DFT results

Q: What does PET-OMat, by thermodynamic integration give for GdZrCu4Si4 (space group P4/mmm)?
A: The melting temperature T_m calculated with a foundation potential is 1520 K, the heat of fusion by a universal potential is 228 kJ/mol and the volume change on melting (universal potential) is 3.9 %.

Task: estimate the r²SCAN result for Pd3Pt2Zn3 (space group Immm).
Answer: formation energy relative to the convex hull 57 meV/atom, cohesion energy 3.97 eV per atom, total DOS at the Fermi energy 0.35 per eV per atom, γ_band 6.64 mJ/(mol K²), ρ_calc 13.03 g/cm^3 and E_form (SOC) -0.447 eV per atom

Q: What does r²SCAN give for Ba4CaSn3O12 (space group Im-3m)?
A: The formation energy relative to the convex hull is 83 meV/atom, the cohesion energy is 5.10 eV per atom, the total DOS at the Fermi energy is 0.49 per eV per atom, the γ_band is 23.4 mJ/(mol K²), the ρ_calc is 6.29 g/cm^3 and the E_form (SOC) is -2.396 eV per atom.

Task: estimate the r²SCAN+rVV10, quasi-harmonic to first order, at constant pressure, with the electrons' part, if any result for AuCu3-type YIn3 (space group Pm-3m).
Answer: C_p(300 K) from r2SCAN 101.6 J/(mol K)